Computed values

Formula; Symmetry; Method; Result
indium sulfide (In4S3); C2/m; DFT (r2SCAN); "unit cell volume 915.3 Å³; number of atoms in the cell 28; volume per atom 32.69 Å³"
SnInSbO6; Cm; hybrid DFT (HSE06); "unit cell volume 232.7 Å³; number of atoms in the cell 18; volume per atom 12.93 Å³"
Ta2Mo5 intermetallic; C2/m; hybrid DFT (HSE06); unit cell volume (Z = 2) 224.7 Å³
Ga5InP5Sb; P3m1; DFT (PBEsol); unit cell volume (Z = 1) 267.4 Å³
sodium calcium iron nitride (NaCa2Fe2N3); Cc; PET-OMat-S (machine-learned potential); "unit cell volume 467.1 Å³; number of formula units Z 4; volume per atom 14.60 Å³"
spinel Si3N4; -; BEEF-vdW; "unit cell volume 469.8 Å³; number of formula units Z 8"
sodium silver ruthenium chloride (NaAgRuCl6); P312; DFT (r2SCAN); "unit cell volume 218.2 Å³; number of formula units Z 1"
Pt2Pd12CdAg; I4/mmm; DFT (PBEsol); "unit cell volume (32 atoms) 477.6 Å³; volume per atom 14.93 Å³"